ZnBeTe₂ (No. 115); a model fitted to full electron-phonon transport (PBEsol, on bands fitted to HSE06's, with spin-orbit coupling); optimised power factor S²σ for hole doping (directional mean, model calibrated on full matrix elements): 9.0 μW/(cm K²)